Calculated properties

Ba₂O₆SnTi in Fm3̄m, point defect Al_Sn by r2SCAN with HSE06 band edges (remark: further charges may be stable) -> (+/-) defect level below the bottom of the conduction band 3.61 eV
β-lithium phosphate, point defect Cu_Li, site at 0 0.16 0, multiplicity 2, Wyckoff letter a by r2SCAN with HSE06 band edges (remark: further charges may be stable) -> (2+/+) defect level below the bottom of the conduction band 7.87 eV, (+/0) defect level above the top of the valence band 2.58 eV, (+/0) defect level below the bottom of the conduction band 5.43 eV, (0/2-) defect level above the top of the valence band 7.31 eV, (0/2-) defect level below the bottom of the conduction band 0.70 eV
tritin octafluoride in P2₁/c, point defect S_F, 4e (0.31, 0.04, 0.14) by r2SCAN+rVV10 with HSE06 band edges -> (3+/2+) defect level below the bottom of the conduction band 4.21 eV, (2+/+) defect level above the top of the valence band 0.91 eV, (2+/+) defect level below the bottom of the conduction band 3.59 eV, (+/0) defect level above the top of the valence band 1.62 eV, (+/0) defect level below the bottom of the conduction band 2.88 eV
silicon carbide in P3m1, point defect P_C, site at 0 0 0.55, multiplicity 1, Wyckoff letter a by r2SCAN with HSE06 band edges -> (+/0) defect level below the bottom of the conduction band 0.05 eV [measured: SiC (6H, P63mc): defect level below the conduction band = 0.085 eV (for P, donor)]